Formula; Symmetry; System; Theory; Energy relative to the unstrained cell [meV/atom]; Uniaxial stress, positive in tension [GPa]
AsGa₂Sb; Cm; -1.5% strain applied along the [100] axis; DFT (LDA); 2.005; -1.736